B$_{2}$C$_{2}$Ca (I4/mcm, tetragonal), Ca interstitial ($\mathrm{Ca_{i}}$), growth conditions most conducive to defect formation by r2SCAN with HSE06 band edges (remark: further charges may be stable) → formation energy E$_{f}$ of the defect with charge +2 for a Fermi level at the top of the valence band 1.51 eV, formation energy E$_{f}$ of the defect with charge +1 for a Fermi level at the top of the valence band 2.41 eV, formation energy E$_{f}$ of the defect with charge 0 for a Fermi level at the top of the valence band 3.38 eV
As$_{2}$H$_{4}$NO$_{7}$Sc (P2$_{1}$/c, monoclinic), N-site S (SN), in equilibrium with the host's decomposition products by r2SCAN with HSE06 band edges (remark: The perfect crystal gains by a distortion that a defect or a carrier set off in another calculation, so it is probably unstable at 0 K, and these numbers are for the undistorted form) → formation energy E$_{f}$ of the defect with charge 0 for a Fermi level at the top of the valence band 3.86 eV, formation energy E$_{f}$ of the defect with charge -1 for a Fermi level at the top of the valence band 6.82 eV
ScSiTe$_{3}$ (P$\bar{3}$1m, trigonal), Te-site Sb (SbTe), growth conditions most conducive to defect formation by r2SCAN+rVV10 with HSE06 band edges → formation energy E$_{f}$ of the defect with charge 0 for a Fermi level at the top of the valence band 1.51 eV, formation energy E$_{f}$ of the defect with charge -1 for a Fermi level at the top of the valence band 2.16 eV
Ag$_{2}$Cd$_{3}$P$_{10}$ (R3m, rhombohedral), Ag monovacancy (VAg), Wyckoff position 3a at (0, 0, 0), chemical potentials most favourable to the defect by r2SCAN with HSE06 band edges (remark: further charges may be stable) → formation energy E$_{f}$ of the defect with charge +1 for a Fermi level at the top of the valence band 1.14 eV, formation energy E$_{f}$ of the defect with charge -1 for a Fermi level at the top of the valence band 1.86 eV